crystal; space group; case; theory; remark; result
MnTiF6; Fm-3m; (001) surface, 4.0 Å film; HISS; -; surface EA 4.22 eV
K2LiReO4; I-4, No. 82; -; r²SCAN; -; valence-band separation E_v1 − E_v2 2.34 eV
silicon-nitrogen-oxygen glass (36.4 at.% Si, 18.2 at.% N and 45.5 at.% O); -; substitutional H impurity at the O site (H_O), mean over sites, Fermi level at the valence band's top, against H2 molecules and O2 molecules; HSE06; "this method failed its lab check in oxides; a learned potential made the glass; HSE06 spreads holes too much in silica"; "ΔE_f (charge state +1) 3.32 eV; ΔE_f (charge state 0) 6.01 eV; ΔE_f (charge state -1) 9.07 eV"
HgTeO3 (mercury(II) tellurite); P-1, No. 2; -; r²SCAN; -; "K/μ 1.93; v_l 2.62 km s⁻¹; transverse elastic wave velocity v_t 1.45 km s⁻¹; average sound speed v_avg 1.62 km s⁻¹; Debye temperature 192 K; minimum lattice thermal conductivity κ_min 0.49 W/mK"
Ba3LaInSe6; R-3c, No. 167; -; r2SCAN+rVV10; -; "n(Ba 5p) per atom summed over filled states 6.0; occupied Ba 5p band centre relative to the VBM -12.24 eV; n(La 5d) per atom summed over filled states 1.8; n(La 4f) per atom summed over filled states 0.2; occupied La 4f band centre relative to the VBM -0.86 eV; n(In 5s) per atom summed over filled states 1.0"
orthorhombic calcium metagermanate perovskite; -; substitutional Sr impurity at the Ca site (Sr_Ca), 1 in 8; SevenNet-l3i5 (machine-learned potential); -; energy of substitution 0.43 eV
TiTaB3; Cmcm, No. 63; -; r²SCAN; -; "elastic constant C11 493 GPa; elastic constant C12 145 GPa; elastic constant C13 139 GPa; elastic constant C22 620 GPa; elastic constant C23 104 GPa; elastic constant C33 631 GPa"
Pd4AgAu2; C2/m, No. 12; -; r²SCAN; -; volume 16.0 Å^3/atom
KHoP4O12; C2/c, No. 15; at 300 K; r²SCAN; -; "third-order anharmonic force in classically sampled thermal configurations as a percent of the harmonic force 13; 100 × τ_4ph⁻¹/τ_total⁻¹ for heat-carrying modes 16; Wigner coherence term as a percentage of total κ_L 31"
orthorhombic molybdenum trioxide; -; molybdenum 3d5/2 core state; HSE06; -; E_B measured from E_VBM 228.81 eV
ScVMoO7; Pnma, No. 62; -; r2SCAN+rVV10; -; calculated minimum direct band gap 3.17 eV
Hf2TaSSe5; P3m1, No. 156; neutral S on the Se site (S_Se) (site 5 of 5), 36-atom cell, from the pure elements; r2SCAN+D3(BJ); -; formation enthalpy -0.56 eV
SrW0.1Mo0.9O4; I4_1/a, No. 88; disordered solid solution; HSE06; -; "calculated E_g (with SOC) 5.26 eV; calculated E_g bowing factor 0.64 eV"
Cs2NbI2Br4; I4/mmm, No. 139; -; r2SCAN+rVV10; -; "N_v at 300 K 2.5e+19 cm⁻³; energy separation to the next valence band of the same spin 1.77 eV; splitting between the highest spin-up and highest spin-down valence states 1.28 eV"
La2W2Si2C; C2/m, No. 12; -; r²SCAN; -; "DOS at the Fermi level (SOC included) 0.24 per eV per atom; atomization energy per atom with SOC 6.19 eV/atom"
TiBr2 (titanium dibromide); P6_3mc, No. 186; -; r2SCAN+U+rVV10; -; distance between the nearest titanium and bromine atoms 2.71 Å
Pt3Zn5; Cmmm, No. 65; -; r²SCAN; -; "Re ε_r at 633 nm wavelength -7.9; optical dielectric constant (imaginary part, 633 nm) 14"
Ta4N5; I4/m, No. 87; -; HSE06; -; calculated band-gap energy 0.00 eV
CaNi4Al8; I4/mmm, No. 139; -; r²SCAN; -; formation energy per atom -0.55 eV/atom
GaGeTe (gallium germanium telluride); R-3m, No. 166; holes; r2SCAN with spin–orbit coupling; The undoped crystal's own electrons and holes change the coefficient by 10 μV/K or more up to 10¹⁸ per cm³ at 600 K and up to 10¹⁹ at 900 K, and the second set's often at heavier doping and lower temperature too. Those values, of which some even have their sign reversed, hang on the gap, and on giving electrons and holes the same relaxation time. r2SCAN usually makes a gap too narrow. HSE06 gives these bands a gap of 0.80 eV; "Seebeck coefficient α for a doping density of 1e+18/cm³ at 300 K 327 μV K⁻¹; Seebeck coefficient α for a doping density of 1e+19/cm³ at 300 K 153 μV K⁻¹; Seebeck coefficient α for a doping density of 1e+20/cm³ at 300 K 49 μV K⁻¹"
BiOCl monolayer/TaN(100); -; -; r2SCAN+rVV10; the sheet didn't stay whole; work function Φ of the contact 3.054 eV
WAlSe4; Cmmm, No. 65; -; PBEsol; -; density of electronic states g(E) within roughly 0.2 eV on either side of the Fermi level 0.701 states/eV per atom
Ca3MgIr3; Cmcm, No. 63; -; r²SCAN; -; "elastic constant C44 33.6 GPa; elastic constant C55 31.0 GPa; elastic constant C66 35.7 GPa"
GaAl2N3; Cc, No. 9; -; r²SCAN; -; formation energy per atom -1.29 eV/atom
Th5Sc3; P4/mmm, No. 123; -; r²SCAN; -; "imaginary part of the dielectric constant due to interband transitions at 0.5 eV 130; imaginary part of the dielectric constant due to interband transitions at 0.75 eV 104; imaginary part of the dielectric constant due to interband transitions at 1 eV 69; imaginary part of the dielectric constant due to interband transitions at 1.25 eV 57; imaginary part of the dielectric constant due to interband transitions at 1.5 eV 47; imaginary part of the dielectric constant due to interband transitions at 2 eV 33"
MoO2(NO3)2 (molybdenyl nitrate); P2_1/c, No. 14; -; r2SCAN+rVV10; -; elastic constant C46 -1.6 GPa
Y2IrSi; Amm2, No. 38; -; r²SCAN; -; B_0 99 GPa
Y2VPO8; I-4m2; -; PBEsol; -; "Hill-averaged shear modulus G_H 56.17 GPa; E_Hill 148.7 GPa; ω_max(Γ) of the simulation cell 1005 1/cm; excess enthalpy over a mechanical mixture of I41/amd YPO4 and I41/amd YVO4 5.851 meV/atom; isotropic Poisson ratio (VRH) 0.324; longitudinal wave speed c_L in a polycrystal 7.101 km s⁻¹"
La2Hf2O5Te2; I4/mmm, No. 139; -; r2SCAN+rVV10; -; "electron DOS mass m_de 0.98 m₀; effective DOS N_c (T = 300 K) 2.4e+19 cm⁻³; energy separation to the next conduction band 0.04 eV; hole eff. mass 0.57 m₀; m_h* (DOS) 1.9 m₀; N_v at 300 K 6.5e+19 cm⁻³"
BaLaAuO3; Cmcm; -; r²SCAN; -; valence-band separation E_v1 − E_v2 0.04 eV
4H-SiC/a-Sc0.6Hf0.4O1.7 interface; -; -; dielectric-dependent PBE0; a learned potential made the glass; calculated energy gap of the insulator 6.102 eV
CaZnGe; P4/nmm, No. 129; -; r²SCAN; -; "theoretical density 4.702 g/cc; mean nearest-neighbor separation 2.786 Å; cell parameter a 4.248 Å; lattice parameter c 6.971 Å; average of the 12 shortest interatomic distances from the Zn site 2.913 Å"